DFT results

Task: estimate the r²SCAN result for Sr4Ba3O7 (Immm) (at 300 K).
Answer: cubic-to-harmonic force ratio in percent at classical thermal displacements 17, percent of heat-carrying phonon scattering due to four-phonon processes 16 and coherence contribution to lattice thermal conductivity in percent 21

Q: What does r2SCAN+rVV10 give for GeSbSe (Pnna) (at 300 K)?
A: The cubic-to-harmonic force ratio in percent at classical thermal displacements is 17, the percent of heat-carrying phonon scattering due to four-phonon processes is 13 and the coherence contribution to lattice thermal conductivity in percent is 5.

Q: What does r2SCAN+rVV10 give for Al2Ca5Sb6 (Pbam) (at 300 K)?
A: The cubic-to-harmonic force ratio in percent at classical thermal displacements is 20, the percent of heat-carrying phonon scattering due to four-phonon processes is 7 and the coherence contribution to lattice thermal conductivity in percent is 8.

Q: What does r²SCAN give for ZnSiTeO6 (P-31c) (at 300 K)?
A: The cubic-to-harmonic force ratio in percent at classical thermal displacements is 11, the percent of heat-carrying phonon scattering due to four-phonon processes is 12 and the coherence contribution to lattice thermal conductivity in percent is 3.